NiIrSi in F-43m, cubic was studied in DFT-r2SCAN, where its twice the first moment of the Eliashberg function α²F(ω) in r2SCAN equals 111 meV² and its logarithmic average phonon frequency ω_log in r2SCAN equals 16.9 meV. Within HSE06 + SOC, free carriers (electrons) in SnTaF7 in P21/m, monoclinic is found to have a S (300 K, doping 1e+18 cm⁻³) of -653 uV/K, a S (300 K, doping 1e+19 cm⁻³) of -456 uV/K, a S (300 K, doping 1e+20 cm⁻³) of -263 uV/K and a S (300 K, doping 1e+21 cm⁻³) of -107 uV/K.